Simulation summary

1. triclinic Sm2ZnS2O14Te2 (P-1, #2): DFT-r2SCAN highest zone-centre vibrational wavenumber excluding the longitudinal-optical (LO) shift 1168 1/cm, wavenumber of the most intense Raman band in the 120–400 cm⁻¹ region 183 1/cm, differential Raman cross-section per unit volume of the most intense peak between 120 and 400 cm⁻¹ 42.3 10⁻⁹ per cm and steradian, area of the most intense Raman band in the 120–400 cm⁻¹ range as a percentage of the full-spectrum area 6 %, total Raman dS/dΩ (non-LO modes, 120–400 cm⁻¹) 128.2 10⁻⁹ per cm and steradian